Simulation summary

At the r2SCAN shifted to the HSE06 gap level, Ca$_2$FeH$_6$ (Fm$\bar{3}$m) shows a refractive index in the long-wavelength limit of 1.96, a high-frequency dielectric constant ε$_∞$ of 3.85, a RI at 589 nm of 2.01, an Abbe number V$_d$ of 33, a direct absorption onset at α = 1 μm⁻¹ of 4.40 eV and a theoretical absorption onset relative to the band gap of 0.48 eV.
At the r2SCAN shifted to the HSE06 gap level, Ba$_3$Te$_4$O$_{11}$ (P$\bar{1}$) shows a refractive index in the long-wavelength limit of 1.93, a high-frequency dielectric constant ε$_∞$ of 3.74, a RI at 589 nm of 1.98, an optical anisotropy Δn in the long-wavelength limit of 0.104, a Δn(589 nm) of 0.124 and an Abbe number V$_d$ of 26.